r²SCAN with HSE06 band edges run on 2-manganese tetraphosphide, oxygen-on-phosphorus substitution, 2i position, fractional coordinates 0.3, 0.65, 0.42 (remark: further charges may be stable) finished: (-/0) defect level above the top of the valence band = 1.08 eV, (-/0) defect level below the bottom of the conduction band = 0.45 eV, (3-/-) defect level above the top of the valence band = 1.26 eV, (3-/-) defect level below the bottom of the conduction band = 0.28 eV
r²SCAN run on Ba2ZnRhO6 (space group #225) (remark: without LO-TO splitting) finished: highest Γ-point phonon frequency = 674 cm-1
HSE06 + SOC run on MgMoO4·H2O (space group #2), free holes (remark: The holes are so heavy that they may hop rather than move in bands, which the calculation assumes) finished: maximum PF/τ at room temperature = 9.6 ×10¹⁰ W/(m K² s), maximum PF/τ at 600 K = 11 ×10¹⁰ W/(m K² s), maximum PF/τ at 900 K = 11 ×10¹⁰ W/(m K² s)
r²SCAN+U run on ZrVSi2O7 (space group #5), at a temperature of 300 K finished: phonon thermal conductivity = 7.5 W/mK, k_L (no isotope scattering) = 7.6 W/mK, κ_L at 100 nm grain size = 4.8 W/mK, phonon thermal diffusivity = 3.2 mm²/s, volumetric heat capacity at constant volume = 2.37 MJ/(m³ K), anharmonic phonon linewidth as a percentage of phonon frequency (weighted by heat capacity) = 1.9
r²SCAN run on Mg2AgGa3 (space group #25) finished: K_0 = 65 GPa
r²SCAN run on EuNi2Si2 (space group #139) finished: calculated energy band gap = 0.0 eV
r²SCAN+rVV10 run on SnSbTeSe2 (space group #11) finished: 46 component of the elastic stiffness tensor in Voigt notation = 1.1 GPa
PET-MAD-S 1.6 (machine-learned potential) run on SrAg4P2 (space group R-3m) finished: elastic tensor component C44 = 19.23 GPa, Poisson's ratio (Hill) = 0.348, polycrystalline longitudinal sound velocity = 3.679 km s⁻¹, transverse acoustic velocity v_T in polycrystalline form = 1.775 km s⁻¹, elastic Debye temperature θ_D = 218.5 K
r²SCAN+rVV10 run on melt-quenched amorphous ScHfZrOx (Sc:Hf:Zr = 36:34:30) (remark: a learned potential made the glass) finished: density = 6.423 g/cc, Young's modulus E = 144 GPa, average number of nearest neighbors per cation = 6.23, average nearest-neighbor bond length = 2.112 Å, energy of formation from the elements = -3.74 eV per atom
PBEsol run on B2 iron monoaluminide, tungsten-on-aluminum substitution, sublattice concentration 1/16 finished: cell parameter a = 2.850 Å, average distance from the dopant site to its 8 nearest neighbors = 2.477 Å, relative variation of the volume per atom = 0.499 %
r²SCAN run on Sr3Ag2In4 (space group C2/m) finished: spectral reflectance R(λ) at 450 nm = 50 %, spectral reflectance R(λ) at 550 nm = 64 %, spectral reflectance R(λ) at 633 nm = 65 %, spectral reflectance R(λ) at 650 nm = 65 %
r²SCAN run on LaPt3 (space group #166) finished: hyperbolic window width = 0.00 eV, mean imaginary dielectric constant ε₂ due to interband transitions at wavelengths of 800 to 2500 nm = 43
HSE06 run on BaCa2O3 (space group P-3m1) finished: calculated direct gap E_g^dir = 4.08 eV, calculated SOC-corrected band gap = 3.85 eV
r²SCAN run on Ce2ScB6C3 (space group #191) finished: volume-specific absorption cross-section σ_abs/V of a small sphere in H₂O (400–700 nm) = 23 μm²/μm³, volume-specific absorption cross-section σ_abs/V of a small sphere in H₂O (700–1350 nm) = 5.2 μm²/μm³
r²SCAN run on Mg2AgAl3 (space group #194) finished: real part of the relative permittivity at 633 nm = -25, imaginary part of the dielectric constant at a wavelength of 633 nm = 30
r²SCAN+rVV10 with HSE06 band edges run on Zn3BeTe4 (space group #215), zinc self-interstitial, at the chemical potential limit most favorable to the defect (remark: further charges may be stable) finished: energy of formation for net charge -4 with the electron chemical potential at the VBM = 13.97 eV
r²SCAN run on La2TiRh4Sb3 (space group #115) finished: g(E_F) = 0.64 per eV per atom
r²SCAN with HSE06 band edges run on ordered Mg0.75Zn0.25O (space group #8), zinc-site vacancy, at the chemical potential limit most favorable to the defect finished: energy of formation for net charge +2 with the electron chemical potential at the VBM = 3.64 eV, energy of formation for net charge +1 with the electron chemical potential at the VBM = 4.27 eV, energy of formation for net charge -1 with the electron chemical potential at the VBM = 5.62 eV, energy of formation for net charge -2 with the electron chemical potential at the VBM = 8.36 eV
r²SCAN+rVV10 with HSE06 band edges run on orthorhombic AlGaN2(100) [wurtzite (11-20)]/trigonal Cs2PtC2(10-10) interface finished: hole barrier from the film into the substrate = -4.14 eV, electron barrier from the substrate into the film = -1.26 eV
HSE06 run on monoclinic gallium oxide, oxygen-site vacancy paired with a sulfur-on-oxygen substitution finished: metastable (0/+) defect level above the top of the valence band = 2.41 eV, metastable (0/+) defect level below the bottom of the conduction band = 1.78 eV
HSE06 run on BeSnSb2 (space group #122), (101)-oriented surface, top layer half a plane of Sb, then Sn, from the bulk band edges finished: surface electron affinity (EA) = 4.0 eV
r²SCAN+rVV10 run on Ca2ZnSb2 (space group Ibam) finished: K_0 = 46 GPa
r²SCAN run on Pt4GaBi5 (space group #12) finished: volume-specific absorption cross-section σ_abs/V of a small sphere in H₂O (400–700 nm) = 15 μm²/μm³, volume-specific absorption cross-section σ_abs/V of a small sphere in H₂O (700–1350 nm) = 4.4 μm²/μm³
r²SCAN+rVV10 run on cubic BaMoO3(100)/cubic CaS(100) junction (remark: this method failed a lab check: work of separation) finished: work of separation per unit area = 1.95 J/m2
r²SCAN run on Y2IrPdIn4 (space group #38) finished: number of 4d electrons per yttrium atom in filled states = 2.0, occupied Y 4d band centre relative to E_F = -2.35 eV, number of 5d electrons per iridium atom in filled states = 8.1, occupied Ir 5d band centre relative to E_F = -2.36 eV, number of 4d electrons per palladium atom in filled states = 9.3, occupied Pd 4d band centre relative to E_F = -3.43 eV
r²SCAN shifted to the HSE06 gap run on Gd2O2(CN2) (space group P63/mmc) finished: refractive index extrapolated to infinite wavelength = 1.99, high-frequency dielectric constant = 3.97, index of refraction n for 589 nm light = 2.03, optical birefringence (λ → ∞) = 0.312, optical birefringence at 589 nm = 0.342, Abbe's number = 35
r²SCAN run on PuOs2Si2 (space group #139) finished: spectral reflectance R(λ) at 450 nm = 43 %, spectral reflectance R(λ) at 550 nm = 42 %, spectral reflectance R(λ) at 633 nm = 45 %, spectral reflectance R(λ) at 650 nm = 46 %
HISS+SOC run on bismuth indate (BiInO3) (space group #161), (11-20)-oriented surface, 8.8 Å thin film finished: surface ionisation energy = 7.3 eV
r²SCAN+rVV10 shifted to the HSE06 gap run on C7H5KO5S (space group #2) finished: refractive index extrapolated to infinite wavelength = 1.73, high-frequency dielectric constant = 3.01, index of refraction n for 589 nm light = 1.78, optical birefringence (λ → ∞) = 0.341, optical birefringence at 589 nm = 0.392, Abbe's number = 23
r²SCAN run on Mg3Y3Hg3TlIn2 (space group #44), shear strain of +1.5% between the [010] and [001] directions finished: mean density of states in a window of roughly ±0.4 eV centred on E_F = 0.307 states/eV per atom, total energy per atom referenced to zero strain = 0.338 meV atom⁻¹, shearing stress = 0.326 GPa
r²SCAN+rVV10 run on Pm-3m ThTe(100) on P63/mmc MoSe2(0001) finished: smallest cross-interface atomic separation = 2.84 Å, interface dipole (ID) = -0.727 eV
r²SCAN run on LaSc6Zr2 (space group P-6m2) finished: V_zz(La) = -22.0 ×10²¹ V/m², asymmetry parameter of the electric field gradient at La = 0.00, La NQCC (absolute value) = 110 MHz, max. NQR freq. (La) = 23.5 MHz, V_zz(Zr) = 8.87 ×10²¹ V/m², asymmetry parameter of the electric field gradient at Zr = 0.00